First-principles data

GGA-PBEsol predicts that hexagonal V2GaSi in No. 194 (on the lattice of Ta2GaSi) has a N(E) within ~0.2 eV of E_F of 1.018 states/eV per atom. HSE gives Sn incorporated on the Sb sublattice in half-Heusler DyPtSb (remark: 4f levels left out) a transition level ε(0/−) measured from the VBM of 0.01 eV and a transition level ε(0/−) measured down from the CBM of 0.76 eV.